Simulation summary

Q: What does r2SCAN+rVV10 give for Sr2CaGeN (space group P4/mmm, tetragonal)?
A: The volume of the conventional unit cell is 126.3 Å³, the number of atoms in the cell is 5 and the volume per atom is 25.27 Å³.

Task: estimate the r2SCAN+rVV10 result for CaAl2Te4 (space group I422, tetragonal).
Answer: unit cell volume 438.8 Å³, number of atoms in the cell 14 and volume per atom 31.34 Å³

Task: estimate the DFT (PBE) result for CrS2 (space group Pnnm, orthorhombic).
Answer: cell volume 86.52 Å³, number of atoms in the cell 6 and volume per atom 14.42 Å³

Q: What does mBEEF give for CoNi2Ga (space group P4/mmm)?
A: The volume of the conventional unit cell (4 atoms) is 45.01 Å³ and the volume per atom is 11.25 Å³.

Task: estimate the DFT (r2SCAN) result for ZrGe (space group Fm-3m).
Answer: unit-cell volume 163.7 Å³ and number of formula units Z 4

Task: estimate the DFT (PBEsol) result for Pd9Ag2Au (space group P-3m1, trigonal).
Answer: unit cell volume (12 atoms) 180.5 Å³ and volume per atom 15.04 Å³

Task: estimate the SCAN+rVV10 result for TiTaNi2Al4 (space group Pmm2, orthorhombic).
Answer: volume of the conventional unit cell (Z = 1) 112.4 Å³

Task: estimate the hybrid DFT (HSE06) result for Cs2ZnSnCl6 (space group Fm-3m).
Answer: cell volume V 1194 Å³ and number of atoms in the cell 40

Q: What does r2SCANh give for ScAl15Si8Se8 (space group C2, monoclinic)?
A: The volume of the unit cell (Z = 2) is 1510 Å³ and the volume per atom is 23.59 Å³.

Task: estimate the SevenNet-l3i5 (machine-learned potential) result for Y2ScInN4 (space group C2/m, monoclinic).
Answer: unit cell volume 216.2 Å³ and number of formula units Z 2

Task: estimate the DFT (r2SCAN) result for MoN (space group I4_1md, tetragonal).
Answer: cell volume V 80.40 Å³ and number of formula units Z 4

Q: What does SOGGA give for GaB3Sb2As2 (space group Cm, monoclinic)?
A: The volume of the conventional unit cell (Z = 2) is 280.9 Å³ and the volume per atom is 17.56 Å³.

Task: estimate the PBE+D3(BJ) result for BiSbSeTe2 (space group R3m).
Answer: unit-cell volume (hexagonal axes, 15 atoms) 456.8 Å³

Task: estimate the r2SCAN+rVV10 result for C6H15ClN4O2 (space group P1, triclinic).
Answer: conventional cell volume (56 atoms) 465.4 Å³

Q: What does PET-OMat-S (machine-learned potential) give for MnSi2 (space group I4/mcm, tetragonal)?
A: The volume of the unit cell is 151.7 Å³ and the number of formula units Z is 4.

Q: What does CHGNet 0.3.0 (machine-learned potential) give for FeB-type TiSi?
A: The conventional cell volume (8 atoms) is 118.4 Å³ and the volume per atom is 14.80 Å³.

Q: What does DFT (r2SCAN) give for NaCuPd2F8 (space group P-1, triclinic)?
A: The volume of the conventional unit cell is 155.5 Å³ and the number of atoms in the cell is 12.

Task: estimate the DFT (PBEsol) result for Y2VPt3 (space group R-3m, rhombohedral).
Answer: volume of the conventional unit cell (hexagonal axes, 18 atoms) 323.9 Å³

Q: What does MACE-MPA-0 (machine-learned potential) give for ordered Hf0.5Ti0.5O2 (space group P-4m2, tetragonal)?
A: The conventional cell volume is 64.27 Å³, the number of atoms in the cell is 6 and the volume per atom is 10.71 Å³.

Q: What does DFT (r2SCAN) give for InAl2GaSb3As (space group Pm, monoclinic)?
A: The unit-cell volume (8 atoms) is 232.2 Å³ and the volume per atom is 29.03 Å³.

Q: What does DFT (r2SCAN) give for Cu4Cd3GeBi4 (space group P-43m)?
A: The unit cell volume (Z = 1) is 268.1 Å³.

Task: estimate the PET-MAD-S 1.6 (machine-learned potential) result for Sc2Ru3Cu3C2 (space group Pmmm, orthorhombic).
Answer: unit cell volume (10 atoms) 129.8 Å³

Task: estimate the DFT (r2SCAN) result for Ta4FeRh (space group P4/mcc, tetragonal).
Answer: unit cell volume (12 atoms) 194.7 Å³ and volume per atom 16.22 Å³

Task: estimate the r2SCAN+rVV10 result for IrSBr (space group Pmmn, orthorhombic).
Answer: unit cell volume 131.7 Å³ and number of atoms in the cell 6